First-principles data

Formula	Symmetry	Method	Effective density of states at the valence band edge at 300 K [cm⁻³]	Splitting between the top valence band and the next same-spin band [eV]	Depth of the opposite-spin valence-band top below the VBM [eV]
W<sub>2</sub>BiEuO<sub>9</sub>	Pnma	r2SCAN	4.4e+20	0.00	0.01
monazite-type lanthanum chromate(V)	-	r2SCAN+U	8.4e+20	0.00	2.10
Np<sub>3</sub>PtRb<sub>2</sub>O<sub>12</sub>	R-3m	r2SCAN	6.2e+19	0.04	0.01
CoMg<sub>2</sub>K<sub>3</sub>F<sub>9</sub>	P-3m1	r2SCAN+U	2e+21	0.00	0.96
Cu<sub>2</sub>CaSrF<sub>8</sub>	I-4	r2SCAN	2.5e+21	0.00	0.24
MnKO2	P2_1/m	r2SCAN+U	9.9e+20	0.00	0.05
OsNiSrO<sub>6</sub>	P312	r2SCAN+U	1.4e+20	0.00	0.46
Rb3Ac2PuTe6	C2/m	r2SCAN+rVV10	1.2e+20	0.00	0.43
NbEu<sub>2</sub>Li<sub>3</sub>N<sub>4</sub>	C2/c	r2SCAN	1.9e+21	0.00	2.38
PuLi<sub>2</sub>Na<sub>3</sub>O<sub>6</sub>	C2/m	r2SCAN	3e+20	0.07	0.12
CrCdO<sub>3</sub>	P-1	r2SCAN+U	4.7e+19	0.46	1.31
AmCs<sub>2</sub>F<sub>6</sub>	P-3m1	r2SCAN	1.6e+21	0.33	2.16